Calculated properties

[r2SCAN meta-GGA] orthorhombic Y2Ni2Ga7Ge [Amm2]: unit cell volume (24 atoms) = 405.4 Å³, volume per atom = 16.89 Å³
[PET-MAD-S 1.6 (machine-learned potential)] monoclinic Cu4TiPbS4Se2 [Cm]: unit cell volume = 497.0 Å³, number of formula units Z = 2
[r2SCAN meta-GGA] orthorhombic Ti3MoPt [Cmcm]: unit cell volume = 311.6 Å³, number of formula units Z = 4
[PBE+U] orthorhombic SnVCl4 [I212121]: unit cell volume (24 atoms) = 733.2 Å³
[r2SCAN+U] monoclinic V2O3 (vanadium(III) oxide) [C2/c]: unit cell volume (20 atoms) = 202.8 Å³, volume per atom = 10.14 Å³
[DFT (PBEsol)] Cu3Au-type ZrIr3: unit cell volume = 60.94 Å³, number of formula units Z = 1, volume per atom = 15.24 Å³
[DFT (PBEsol)] tetragonal BaHg2Pb2 [I4/mmm]: unit cell volume (10 atoms) = 306.2 Å³
[DFT-LDA] cubic Na2Ca3Te4 [P-43m]: unit cell volume (Z = 1) = 347.4 Å³, volume per atom = 38.60 Å³
[PBE+U] orthorhombic V3NiO4F4 [Ama2]: unit cell volume (48 atoms) = 546.7 Å³, volume per atom = 11.39 Å³
[DFT (PBEsol)] tetragonal Cs3NiO2 [P42/mnm]: unit cell volume = 317.0 Å³, number of atoms in the cell = 12
[r2SCAN meta-GGA] SbAsF6 [Pm]: unit cell volume (Z = 1) = 133.3 Å³, volume per atom = 16.66 Å³
[DFT (PBE)] Ti3Pt2NiGe3 [I-4m2]: unit cell volume = 306.3 Å³, number of formula units Z = 2, volume per atom = 17.02 Å³
[r2SCAN+rVV10] orthorhombic Co2TaTe2 [Pnma]: unit cell volume = 391.0 Å³, number of atoms in the cell = 20
[revTPSS] orthorhombic LaRhCu [Imma]: unit cell volume = 213.2 Å³, number of formula units Z = 4
[HISS] rhombohedral InAl3Sb4 [R3m]: unit cell volume (hexagonal axes) = 727.1 Å³, number of formula units Z = 3, volume per atom = 30.30 Å³
[SOGGA] monoclinic SrBiF5 [C2/c]: unit cell volume (28 atoms) = 399.6 Å³, volume per atom = 14.27 Å³
[DFT (PBE)] t-hafnia: unit cell volume (6 atoms) = 67.34 Å³
[DFT (PBEsol)] orthorhombic MgHgZnTe3 [Imm2]: unit cell volume = 382.6 Å³, number of atoms in the cell = 12
[r2SCAN meta-GGA] orthorhombic LaAuO3 [Ama2]: unit cell volume = 302.9 Å³, number of atoms in the cell = 20
[DFT (PBEsol)] orthorhombic InAl2B2BiSb4 [Imm2]: unit cell volume = 502.6 Å³, number of atoms in the cell = 20
[r2SCAN meta-GGA] orthorhombic Mn4CoSiB2 [Amm2]: unit cell volume (16 atoms) = 165.1 Å³
[r2SCAN meta-GGA] YSn4 [Imma]: unit cell volume = 534.0 Å³, number of formula units Z = 4
[MACE-MPA-0 (machine-learned potential)] orthorhombic SrCO3 (strontium carbonate) [Imm2]: unit cell volume (10 atoms) = 142.4 Å³, volume per atom = 14.24 Å³
[PET-OMat-S (machine-learned potential)] hexagonal SnAg4In3 [P-6m2]: unit cell volume (8 atoms) = 178.5 Å³